First-principles data

Task: estimate the r²SCAN result for BaCoH₇ in Imm2.
Answer: cell volume V 189.2 Å³ and number of formula units Z 2

Task: estimate the r²SCAN result for GdInSe2 in R-3m.
Answer: unit cell volume (hexagonal axes) 350.2 Å³ and number of formula units Z 3

Task: estimate the r2SCAN+rVV10 result for Cs₂CdO₂ in Pbcn.
Answer: cell volume V 466.2 Å³ and number of formula units Z 4

Task: estimate the LDA result for TiCu₂Ga in Fm3̄m.
Answer: unit cell volume (Z = 4) 201.7 Å³ and volume per atom 12.60 Å³

Task: estimate the PET-OMAD-S (machine-learned potential) result for alpha-ZnAl₂S₄.
Answer: unit-cell volume (56 atoms) 991.7 Å³

Q: What does PBE+D3(BJ) give for Ca₁₂Si₃GeO₄ in Pmm2?
A: The unit-cell volume is 414.5 Å³ and the number of formula units Z is 1.

Q: What does LDA give for Cd₂PbSe₂Te in P3m1?
A: The unit cell volume (6 atoms) is 189.3 Å³.

Task: estimate the r2SCAN+D4 result for CuAlO(OH)₂ in P2₁.
Answer: unit cell volume 113.5 Å³ and number of formula units Z 2

Q: What does r²SCAN give for Pt₅InSi in P4/mmm?
A: The volume of the conventional unit cell (Z = 1) is 111.2 Å³ and the volume per atom is 15.89 Å³.

Task: estimate the HSE06 result for CaHfF6 in Cmcm.
Answer: volume of the unit cell 687.4 Å³ and number of formula units Z 4

Q: What does PBEsol give for YSc2Ti3Pt3 in Amm2?
A: The unit cell volume is 336.8 Å³ and the number of atoms in the cell is 18.

Task: estimate the LDA result for ZrSi₂O₆ in C222.
Answer: unit-cell volume 299.8 Å³ and number of atoms in the cell 18

Q: What does PET-MAD-S 1.6 (machine-learned potential) give for InSc₂F₉ in Cmmm?
A: The cell volume V (Z = 2) is 403.8 Å³.

Task: estimate the PBEsol result for BaPdGe₃ in I4mm.
Answer: volume of the unit cell 211.1 Å³ and number of formula units Z 2

Q: What does PBEsol give for Mg2AuInS4 in Pmm2?
A: The cell volume (Z = 1) is 186.9 Å³.

Task: estimate the r2SCAN+rVV10 result for V₂SIBr in P2/m.
Answer: cell volume V (10 atoms) 229.5 Å³ and volume per atom 22.95 Å³